DFT results

| Formula | Space group | Theory | Volume of the conventional unit cell (hexagonal axes, Z = 3) [Å³] |
|---|---|---|---|
| rhombohedral GaAlO3 | R3m | MACE-MPA-0 (machine-learned potential) | 147.2 |